First-principles data

According to vdW-DF-cx, Cu2Bi3I2 (R-3m) has a total spin moment per formula unit of 0.00 μB.
According to revPBE, scheelite-type europium(II) tungstate has a total spin moment per formula unit of 7.00 μB.